First-principles data

Q: What does r2SCAN give for a neutral Al vacancy in cubic Al₂₀V₂Pr (Fd3̄m, No. 227) (Wyckoff 16c, x = 0, y = 0, z = 0, aluminum-rich)?
A: The defect formation energy (no ionic relaxation) is 0.36 eV and the change in total magnetization ΔM (4f moments not counted) is 0.0 μB.

Task: estimate the a constant relaxation time in r2SCAN with spin-orbit coupling result for trigonal SbS (P3̄m1, No. 164) (temperature: 300, doping: 20).
Answer: thermopower at 300 K for electron doping of 10²⁰ cm⁻³ within the constant scattering time approximation -42 uV/K and CRTA Seebeck coefficient α at a p-type carrier density of 10²⁰ cm⁻³ and 300 K 47 uV/K

Q: What does r2SCAN+rVV10 give for Cs2Pt3USe6 (Fmmm)?
A: The local magnetic moment on U is 1.91 μB.

Q: What does r2SCAN give for Y2MgIn (P4/mmm)?
A: The bare conduction-electron plasma energy Ep is 3.15 eV, the smallest eigenvalue of the unscreened plasma frequency tensor is 2.40 eV, the lowest bulk plasmon energy is 11.99 eV, the Q_LSP (−ε′/ε″) at 633 nm is 0.09, the solar absorptance αs (opaque) is 45 % and the light transmittance τv of a 10 nm layer is 25 %.

Task: estimate the PBEsol result for orthorhombic BiSc₄S₃ (Pmmm, No. 47).
Answer: N(E) within ~0.2 eV of EF 0.485 states/eV per atom

Q: What does r2SCAN+U give for tetragonal AlFeCoO₄ (P4₁, No. 76)?
A: The local magnetic moment on Co is 2.63 μB and the local magnetic moment on Fe is 4.00 μB.

Q: What does r2SCAN give for monoclinic RhLa₂CaO₆ (P2₁/c, No. 14)?
A: The magnitude of the La quadrupole coupling constant is 59.7 MHz, the max. NQR freq. (La) is 12.7 MHz, the EFG tensor eigenvalue Vzz for Rh is -17.6 ×10²¹ V/m² and the ηQ(Rh) is 0.19.

Q: What does r2SCAN give for monoclinic MoTa₇(010) (C2/m, No. 12) (MoTa7-terminated, with MoTa7 beneath)?
A: The mean in-plane tensile surface stress is 2.7 N/m.

Q: What does HSE06 + spin-orbit coupling give for conduction electrons in cubic K₂CsSb?
A: The Seebeck coefficient S at T = 300 K and doping concentration 1e+18 cm⁻³ is -265 uV/K, the Seebeck coefficient S at T = 300 K and doping concentration 1e+19 cm⁻³ is -106 uV/K and the Seebeck coefficient S at T = 300 K and doping concentration 1e+20 cm⁻³ is -80 uV/K.

Task: estimate the r2SCAN result for monoclinic ordered Zr₀.₅Ti₀.₅Sb (P2₁, No. 4).
Answer: shear modulus 57.7 GPa, Young's modulus of elasticity 147 GPa, Poisson ratio 0.27, crystallographic density Dx 7.45 g/cc, K 109 GPa and universal anisotropy index A^U 0.23

Q: What does PBEsol give for tetragonal Au₃V (I4/mmm, No. 139) (remark: not the ground state)?
A: The frequency of the lowest Γ-point optical mode (negative values denote imaginary frequencies) is 93.00 cm^-1.

Q: What does r2SCAN give for the YSi–GaP (001) interface?
A: The interfacial energy is -0.35 J/m².

Q: What does r2SCAN+rVV10 give for monoclinic In₂AgPo₃At (Cm, No. 8)?
A: The formation energy is -0.22 eV/atom.

Task: estimate the PBEsol result for C54 TiSi₂ ((100) biaxial strain, ε = -0.8%).
Answer: total EPC strength λ 0.259 and electronic mean free path at T = 300 K 13.26 nm

Task: estimate the r2SCAN result for monoclinic GaGe₃N₅ (P2₁, No. 4).
Answer: magnetic moment per atom 0.00 μB/atom

Q: What does r2SCAN give for tetragonal Pt₂RhCr (P4/mmm, No. 123)?
A: The L* is 83, the a* is 1, the CIE b* is -5 and the CIE 1976 a,b chroma is 6.

Task: estimate the r2SCAN+rVV10 result for orthorhombic GeH₃Cl (Cmc2₁, No. 36).
Answer: ratio of bulk to shear moduli (K/G) 2.11, longitudinal sound velocity vL 2.46 km s⁻¹, transverse acoustic velocity 1.33 km s⁻¹, mean acoustic wave velocity 1.48 km s⁻¹, θD 176 K and theoretical minimum κL 0.46 W/(m K)

Q: What does MACE-MPA-0 (machine-learned potential) give for tetragonal SrSe₂Te (P4̄2₁m, No. 113)?
A: The formation energy is -0.95 eV/atom.

Task: estimate the r2SCAN result for tetragonal Al₄Zn (I4/m, No. 87).
Answer: magnetic moment per atom 0.00 μB/atom

Q: What does PET-OMat-S (machine-learned potential) give for tetragonal InCoTiTa (P4mm, No. 99)?
A: The second-order elastic constant C44 is 63.81 GPa, the polycrystalline Poisson's ratio ν (Hill average) is 0.309, the vL (polycrystal) is 4.559 km s⁻¹, the vt (polycrystal) is 2.397 km s⁻¹ and the Debye characteristic temperature from elastic data is 313.1 K.

Q: What does r2SCAN give for tetragonal Be₂PoTe (I4̄2d, No. 122)?
A: The crystallographic density Dx is 6.16 g/cc, the energy relative to competing phases is 3 meV per atom and the cohesive energy is 3.30 eV/atom.

Q: What does r2SCAN+D3(BJ)-ATM give for a neutral Sb vacancy (next to 3 Al and 1 Ga) in hexagonal AlGa₂Sb₃ (P6₃mc, No. 186) (calculated in a cell of 36 atoms)?
A: The largest local magnetic moment (spin contribution) is 0.113 μB.

Q: What does r2SCAN give for tetragonal Ga₂Zn₂Ba (I4/mmm, No. 139)?
A: The Ba-5d N(EF) per eV per Ba atom is 0.66, the Zn-3d N(EF) per eV per Zn atom is 0.013, the Ga-4s N(EF) per eV per Ga atom is 0.053 and the Ga-4p N(EF) per eV per Ga atom is 0.49.

Q: What does HSE06 give for tetragonal Hg₂SrF₈ (I4̄, No. 82)?
A: The theoretical min. direct gap is 2.26 eV and the theoretical fundamental gap including spin–orbit effects is 2.21 eV.